Calculations on hexagonal Co7Ti (No. 187) with PBEsol+SOC (remark: doubtful) yield a calculated E_gap of 0.00 eV.

Calculations on CsRbMg3SiAs4 (P2) with PET-OMat-S (machine-learned potential) yield a volume of 28.7 Å3/atom.